Calculated properties

With r²SCAN+rVV10, we obtain for RuAl5 (#189) a conventional cell volume (6 atoms) of 87.23 Å³.

With r²SCAN, we obtain for spinel CdAl2O4 (Fd-3m) a conventional cell volume of 589.6 Å³, a number of formula units Z of 8 and a volume per atom of 10.53 Å³.

With GGA-PBE, we obtain for ordered Cd0.25Zn0.75O (#156) a conventional cell volume (8 atoms) of 107.2 Å³ and a volume per atom of 13.39 Å³.

With r²SCAN+rVV10, we obtain for Mo2Te3 (P-1) a conventional cell volume (Z = 15) of 1974 Å³.

Calculations on YCuP2 (#119) with SOGGA11 yield a conventional cell volume of 148.0 Å³ and a number of formula units Z of 2.

With GGA-PBEsol, we obtain for AuSiP2 (#115) a conventional cell volume (4 atoms) of 76.83 Å³.

Calculations on RuCoNiAl (#216) with PET-OMat-S (machine-learned potential) yield a conventional cell volume (16 atoms) of 197.3 Å³.

With GFN1-xTB (tight binding), we obtain for CSi5 (#164) a conventional cell volume (Z = 2) of 219.3 Å³.

With HSE06+D3, we obtain for BiTe7S16 (#166) a conventional cell volume (hexagonal axes) of 1681 Å³, a number of formula units Z of 3 and a volume per atom of 23.35 Å³.

With PET-MAD-S 1.6 (machine-learned potential), we obtain for Hf4S4SeTe3 (#160) a conventional cell volume (hexagonal axes) of 973.2 Å³ and a number of formula units Z of 3.

With HSE, we obtain for ordered Sc2Te1.5Se1.5 (#5) a conventional cell volume (20 atoms) of 545.1 Å³.

Calculations on RbLaO2 (#166) with LDA yield a conventional cell volume (hexagonal axes, Z = 3) of 224.0 Å³ and a volume per atom of 18.66 Å³.

With r²SCAN, we obtain for NaCu2Ga8 (#139) a conventional cell volume of 382.8 Å³ and a number of atoms in the cell of 22.

With vdW-DF-cx, we obtain for IrCu (#166) a conventional cell volume (hexagonal axes) of 78.25 Å³, a number of atoms in the cell of 6 and a volume per atom of 13.04 Å³.

With GGA-PBE, we obtain for cubic CdS (#216) a conventional cell volume of 209.3 Å³ and a number of formula units Z of 4.

With r²SCAN+rVV10, we obtain for Li3Cd8 (#166) a conventional cell volume (hexagonal axes, Z = 3) of 629.0 Å³.

With PET-OMAD-S (machine-learned potential), we obtain for Bi2WO6 (#12) a conventional cell volume (36 atoms) of 495.3 Å³.

Calculations on Na8Pd4TeS7 (Cm) with rev-vdW-DF2 yield a conventional cell volume of 856.4 Å³ and a number of formula units Z of 2.

Calculations on K2F3 (#74) with r²SCAN yield a conventional cell volume of 386.8 Å³, a number of formula units Z of 4 and a volume per atom of 19.34 Å³.

Calculations on CuGaI4 (C2/m) with PBE+D3(BJ) yield a conventional cell volume of 366.5 Å³, a number of formula units Z of 2 and a volume per atom of 30.54 Å³.

With r²SCAN, we obtain for fcc La a conventional cell volume of 147.7 Å³, a number of atoms in the cell of 4 and a volume per atom of 36.92 Å³.

With r²SCAN, we obtain for La2CrO6 (#15) a conventional cell volume of 513.0 Å³, a number of formula units Z of 4 and a volume per atom of 14.25 Å³.

With rev-vdW-DF2, we obtain for MgPb2I6 (#12) a conventional cell volume (Z = 2) of 721.0 Å³ and a volume per atom of 40.05 Å³.

With r²SCAN, we obtain for TiS (I41md) a conventional cell volume (Z = 4) of 118.4 Å³.

With r²SCAN+rVV10, we obtain for CsNa2Cu3As2 (#166) a conventional cell volume (hexagonal axes, Z = 3) of 560.4 Å³.

Calculations on Ba16BiAl31O64 (#1) with r²SCAN yield a conventional cell volume (112 atoms) of 1677 Å³ and a volume per atom of 14.97 Å³.

With PBE+U, we obtain for CaNi2SnO6 (#38) a conventional cell volume (Z = 2) of 221.4 Å³.

With rev-vdW-DF2, we obtain for Ge4SSe2Te (Pm) a conventional cell volume (8 atoms) of 194.1 Å³.

Calculations on SrPd2Ag (#166) with r²SCAN yield a conventional cell volume (hexagonal axes, Z = 9) of 728.6 Å³ and a volume per atom of 20.24 Å³.

Calculations on Sr2Au7Ga2 (C2/m) with r²SCAN yield a conventional cell volume of 481.8 Å³ and a number of formula units Z of 2.

Calculations on β-SnTe with GGA-PBEsol yield a conventional cell volume of 248.4 Å³, a number of formula units Z of 4 and a volume per atom of 31.06 Å³.

With r²SCAN, we obtain for Sc4Pd4SnPb (#83) a conventional cell volume of 191.9 Å³, a number of formula units Z of 1 and a volume per atom of 19.19 Å³.